Simulation summary

Calculations on Cr₂RhIr (Cmmm, orthorhombic) with r2SCAN yield a log moment slope with log volume of 1.30 and a hydrostatic bulk modulus of 206 GPa.
Calculations on I-AuBr (I41/amd) with r²SCAN+rVV10 yield an electrons per atom (filled shells, Au 5d) of 9.7, a band centre from the valence band top (filled shells, Au 5d) of -2.77 eV, an electrons per atom (filled shells, Br 4p) of 5.3 and a band centre from the valence band top (filled shells, Br 4p) of -3.46 eV.
Calculations on RuSb (Pnma, orthorhombic) with r²SCAN+rVV10 yield an energy of formation of -0.16 eV/atom.
With r2SCAN, we obtain for NbRhCu₄ (F4̄3m, cubic) a lattice constant a of 6.727 Å, a density of 9.821 g/cm³ and a mean distance to the nearest neighbour of 2.510 Å.
With r²SCAN+rVV10 with HSE06 band edges, we obtain for the tetragonal Ti₅Te₄(100)/orthorhombic BaZnF₄(010) interface (remark: this method failed a lab check: a barrier's change between two metals on one substrate) an electron barrier of 1.30 eV and a hole barrier of 5.87 eV.
With r²SCAN + SOC, we obtain for Sr2AcPaN4 (P2/m) a valence spin splitting of 0.00 meV, a valence spin splitting coefficient α of 0.00 eV Å, a conduction spin splitting of 0.00 meV and a conduction spin splitting coefficient α of 0.00 eV Å.
Calculations on C on O's site in yavapaiite-type BaGe(PO4)2 (C2/m) (site 8j at 0.02 0.25 0.32) with HSE06 (remark: further charges may be stable) yield a transition level above valence band (-1/-2) of 5.16 eV and a transition level below conduction band (-1/-2) of 1.38 eV.
With HSE06, we obtain for scheelite-type BaWO₄ (I4₁/a, tetragonal) an energy of formation of -2.69 eV/atom. As measured, it has a formation enthalpy of -2.91 eV/atom (298 K).
With r2SCAN, we obtain for La7AsN5 (Cmcm) a resistivity times mean free path along worst axis of 124 ×10⁻¹⁶ Ω m².
Calculations on SrY₃Ir₈ (R3m, rhombohedral) with r2SCAN yield a width of hyperbolic range of 0.00 eV and a mean interband ε2 from 800 to 2500 nm of 60.
With r²SCAN with HSE06 band edges, we obtain for carbon substituting for tantalum (C_Ta) in anosovite-type Ta₃N₅ (Wyck. 8f, x/a = 0, y/b = 0.13, z/c = 0.56) a transition level above valence band (+3/-1) of 0.87 eV and a transition level below conduction band (+3/-1) of 1.37 eV.
Calculations on an orthorhombic CuGeO₃(001) slab (terminated by O over Ge and 2 O, from the bulk band edges) with r²SCAN+rVV10 yield a surface electron affinity of 5.45 eV.